Calculated properties

Q: What does DFT (r2SCAN) give for Gd1 H4 N1 O12 P4 (C2/c)?
A: The fully spin-polarised energy range at the top of the valence band is 0.00 eV and the opposite-spin conduction band edge above the CBM is 1.18 eV.

Task: estimate the r²SCAN+U result for Cl6 Cs2 K1 Np1 (R-3m).
Answer: fully spin-polarised energy range at the top of the valence band 2.53 eV and opposite-spin conduction band edge above the CBM 0.46 eV

Q: What does DFT (r2SCAN) give for Ba3 Eu2 Mo1 O9 (C2/m)?
A: The fully spin-polarised energy range at the top of the valence band is 1.35 eV and the opposite-spin conduction band edge above the CBM is 1.05 eV.

Q: What does r²SCAN+U give for Ra2PuO2(PO4)2 (C2/m)?
A: The fully spin-polarised energy range at the top of the valence band is 0.03 eV and the opposite-spin conduction band edge above the CBM is 0.35 eV.

Task: estimate the r²SCAN+U+rVV10 result for MnSeO4·5H2O (P-1).
Answer: fully spin-polarised energy range at the top of the valence band 2.07 eV and opposite-spin conduction band edge above the CBM 0.06 eV

Q: What does r²SCAN+U give for Cr1 F5 Sc1 (P2_1/c)?
A: The fully spin-polarised energy range at the top of the valence band is 4.10 eV and the opposite-spin conduction band edge above the CBM is 0.40 eV.

Q: What does r²SCAN+U give for CsTlUCl6 (P-31c)?
A: The fully spin-polarised energy range at the top of the valence band is 1.11 eV and the opposite-spin conduction band edge above the CBM is 0.92 eV.